First-principles data

compound & symmetry & method & result \\
\hline
trigonal SnSSe & P-3m1 & rVV10 & unit cell volume 151.6 Å³; number of atoms in the cell 6 \\
NiCuAl & Cmcm & PET-OMat-S (machine-learned potential) & unit cell volume (Z = 4) 143.7 Å³ \\
layered LiVO2 & R-3m & r2SCAN+D4 & unit cell volume (hexagonal axes, Z = 3) 104.4 Å³ \\
cubic Pb$_{3}$Ca & Pm-3m & HSE06 & unit cell volume 118.8 Å³; number of atoms in the cell 4; volume per atom 29.70 Å³ \\